Calculated properties

DFT-r2SCAN predicts that SrAu5Al3 (Cmcm) has a ρλ product along the least favorable axis of 22.5 ×10⁻¹⁶ Ω m².
DFT-r2SCAN gives V2MnFe (Fm-3m) an avg. Bader vol. (V) of 11.4 Å^3, an avg. Bader vol. (Mn) of 14.9 Å^3 and an avg. Bader vol. (Fe) of 15.2 Å^3.
PET-OMAD-S (machine-learned potential) gives Zr2V3Al (R-3m, No. 166) an elastic constant C44 of 45.57 GPa and a ν (Hill average) of 0.368.
r²SCAN+rVV10 gives α-ZrI2 (P21/m) a rate of change of the band gap with pressure of -38.7 meV/GPa, a computed volume deformation potential of the band gap a_V of 0.89 eV, a computed direct-gap volume deformation potential a_V of 0.94 eV and a bulk modulus under hydrostatic loading of 23.1 GPa.
DFT-r2SCAN gives Y2PtAu (Pmc2_1, No. 26) a volume of 22.9 Å^3/atom.
r²SCAN+rVV10 shifted to the HSE06 gap predicts that Ca3PbSe4 (Cmmm, No. 65) has an absorption threshold for vertical transitions at α = 1 μm⁻¹ of 3.11 eV, a computed absorption onset relative to the band gap of 0.17 eV, an absorption threshold for vertical transitions at α = 10 μm⁻¹ of 3.68 eV, a direct optical absorption coefficient α at λ = 589 nm of 0.00 per μm and a limiting efficiency of a 0.5-micrometre-thick solar cell based on the direct absorption spectrum of 3.6 %.
r²SCAN+rVV10 predicts that La10Ge3Se7 (C2/m, No. 12) has a Drude plasma energy ħΩ_p of 3.31 eV, a square root of the mean-square Fermi velocity of 5.79 ×10⁵ m/s, a ρ_0 × λ of 26.6 ×10⁻¹⁶ Ω m², a lowest Drude plasma frequency of 3.18 eV, a largest intraband plasma frequency of 3.41 eV and a resistivity × MFP along the best axis of 25.0 ×10⁻¹⁶ Ω m².
r²SCAN+U predicts that BiCuIrO6 (Pc, No. 7) has a heat of formation of -0.91 eV atom⁻¹.
r²SCAN + spin-orbit coupling predicts that Sb2Se2S (R-3m) (remark: The undoped crystal's own electrons and holes change the coefficient by 10 μV/K or more up to 10¹⁸ per cm³ at 300 K, up to 10¹⁹ at 600 K and up to 10²⁰ at 900 K, and the second set's often at heavier doping and lower temperature too. Those values hang on the gap, and on giving electrons and holes the same relaxation time. r2SCAN usually makes a gap too narrow. HSE06 gives these bands a gap of 0.18 eV) has a S_undoped(300 K) of -22 uV/K and a S_undoped(900 K) of 23 uV/K.
DFT-r2SCAN gives MgZn2O3 (Immm, No. 71) a magnetization M of 0.00 μB/atom.
PET-OMat-S (machine-learned potential) gives stannite Ag2CdSnSe4 (biaxial ε_∥ = +4.5%, (110) plane) a lowest q = 0 optical phonon frequency ν_opt (minus sign if imaginary) of 32.46 cm^-1.
DFT-r2SCAN predicts that La12MgFe6 (Im-3, No. 204) has a magnetization M of 0.00 μB/atom.
DFT-r2SCAN gives LaTi2Ir2 (I4/mmm, No. 139) a real part of the relative permittivity at 633 nm of 0.03 and an ε″(633 nm) of 21.
DFT-r2SCAN gives Ta8Nb2Al (P-1, No. 2) a ρλ product along the least favorable axis of 12.9 ×10⁻¹⁶ Ω m².
DFT-HSE06 gives the H_i defect in Li3DySb2 (P-3m1, No. 164) (remark: 4f levels left out) a (-/0) defect level above the top of the valence band of 0.00 eV and a (-/0) defect level below the bottom of the conduction band of 0.12 eV.
DFT-r2SCAN predicts that Ti4Al3 (P6/mmm) has a volumetric mass density of 4.00 g/cm3, a decomposition energy (negative if stable) of 5 meV atom⁻¹, a cohesive energy of the solid of 4.61 eV atom⁻¹ and a DOS at the Fermi level of 0.51 per eV per atom.